Formula & Space group & Theory & (ρλ)_max (worst transport axis) [×10⁻¹⁶ Ω m²] \\
\hline
Ti5Rh3 & P4/mmm & DFT-r2SCAN & 45.8 \\
La8P3Se5 & R-3m & r²SCAN+rVV10 & 29.0 \\